Simulation summary

Within PBEsol, Ga substituting for Si in SiBi3S6 (Cmc21) (1 in 4) is found to have a near-Fermi-level density of states (DOS, window half-width ≈ 0.4 eV) of 0.312 states/eV per atom. Within revTPSS, magnesium scandium tungsten oxide (Mg₂ScWO₆) (R3) (R3 ordering, 100% unlike pairs) is found to have a near-Fermi-level density of states (DOS, window half-width ≈ 0.4 eV) of 0.552 states/eV per atom. Within BEEF-vdW, Cu3SbSe4 (Pmn21) is found to have a near-Fermi-level density of states (DOS, window half-width ≈ 0.4 eV) of 0.372 states/eV per atom. Within PBEsol, ordered MgCuAs₀.₇₅P₀.₂₅ (I4mm) is found to have a near-Fermi-level density of states (DOS, window half-width ≈ 0.4 eV) of 0.079 states/eV per atom, a modulus of rigidity (Hill average) of 37.66 GPa, a VRH Young's modulus of 98.88 GPa, a frequency of the highest optical mode at Γ in the computed cell of 293.0 1/cm, a ΔH_mix relative to MgCuAs (P4/nmm) and MgCuP (P4/nmm) of 3.343 meV per atom and a νH of 0.313. Within r²SCAN, intermetallic Li₂RhGa (F4̄3m) is found to have a near-Fermi-level density of states (DOS, window half-width ≈ 0.4 eV) of 0.300 states/eV per atom. intermetallic V₅Cr (Cmmm) was studied in mBEEF, where its near-Fermi-level density of states (DOS, window half-width ≈ 0.4 eV) equals 1.347 states/eV per atom. A neutral Liᵢ center in strontium titanium chromium oxide (Sr₂TiCrO₆) (Fm3̄m) (supercell size: 40 atoms) was studied in HSE06 (remark: doubtful: the run may have ended in a false, metastable or unconverged electronic or spin state), where its near-Fermi-level density of states (DOS, window half-width ≈ 0.4 eV) equals 0.081 states/eV per atom, its spin polarisation of the electronic states near the Fermi level equals 100 % and its maximum atom-resolved spin moment equals 2.037 Bohr magnetons. intermetallic Mo₂WCo₅Ni₄ (Pmm2) (under 2 GPa) was studied in PBEsol, where its near-Fermi-level density of states (DOS, window half-width ≈ 0.4 eV) equals 1.119 states/eV per atom. Within BEEF-vdW, a Ca(Ba) center in intermetallic BaZn₅ (Cmcm) (substitution level 1/4) is found to have a near-Fermi-level density of states (DOS, window half-width ≈ 0.4 eV) of 0.412 states/eV per atom. Within TM, a neutral V(In) center (next to 6 Ag and 2 In) in intermetallic Sr₃Ag₈In₃ (C2/m) (supercell size: 28 atoms) is found to have a near-Fermi-level density of states (DOS, window half-width ≈ 0.4 eV) of 0.449 states/eV per atom. calcium strontium indium oxide (CaSr₂InO) (P4/mmm) was studied in r²SCAN, where its near-Fermi-level density of states (DOS, window half-width ≈ 0.4 eV) equals 0.474 states/eV per atom and its frequency of the highest optical mode at Γ in the computed cell equals 382.4 1/cm. Within r²SCAN, calcium rhodium phosphide (Ca₂Rh₃P) (R3̄m) is found to have a near-Fermi-level density of states (DOS, window half-width ≈ 0.4 eV) of 0.460 states/eV per atom. Within r2SCAN+rVV10, zirconium niobium selenide (ZrNb₃Se₈) (R3̄m) (+2.4% (0001) biaxial strain, out-of-plane dimension fixed) is found to have a near-Fermi-level density of states (DOS, window half-width ≈ 0.4 eV) of 0.566 states/eV per atom, an elastic strain energy of 12.46 meV per atom and a mean in-plane normal stress in the tension-positive convention of 3.450 GPa. Within PBEsol, a neutral V(Hf) center (site 2 of 3) in hafnium titanium nitride (Hf₅TiN₆) (P2/m) (supercell size: 24 atoms) is found to have a near-Fermi-level density of states (DOS, window half-width ≈ 0.4 eV) of 0.289 states/eV per atom. Within r²SCAN, Ru₂Co₄PtGeSi₄ (I4mm) is found to have a near-Fermi-level density of states (DOS, window half-width ≈ 0.4 eV) of 0.415 states/eV per atom, a spin polarisation of the electronic states near the Fermi level of 3.30 % and a maximum atom-resolved spin moment of 0.943 Bohr magnetons. A P(As) center in Sc₃AsS₂ (C2/m) (substitution level 1/5) was studied in WC, where its near-Fermi-level density of states (DOS, window half-width ≈ 0.4 eV) equals 0.449 states/eV per atom.